[HSE06] In2 Pb1 S4 (Cmcm): calculated direct band gap = 1.76 eV, calculated band gap with SOC = 1.08 eV
[HSE06] F3 Ti1 (C2/c): calculated direct band gap = 2.72 eV
[HSE06] At1 Cl5 Rb6 (C2/m): calculated direct band gap = 4.97 eV, calculated band gap with SOC = 4.26 eV, calculated E_g^dir (with SOC) = 4.26 eV
[HSE06] Br6 Cr1 K1 V1 (P-31c): calculated direct band gap = 1.82 eV